Computed values

According to BLYP+D3(BJ), KNaH2 (P4/mmm) has a unit-cell volume of 67.93 Å³, a number of atoms in the cell of 4 and a volume per atom of 16.98 Å³. According to PET-OMat-S (machine-learned potential), Cs2PtC2 (P-3m1) has a volume of the unit cell of 150.1 Å³, a number of formula units Z of 1 and a volume per atom of 30.01 Å³. According to PBEsol, ScCu3Se3 (R-3) has a unit cell volume (hexagonal axes) of 750.6 Å³ and a number of formula units Z of 6. According to SevenNet-l3i5 (machine-learned potential), Sc4NO3 (Pm-3m) has a unit cell volume (8 atoms) of 89.99 Å³.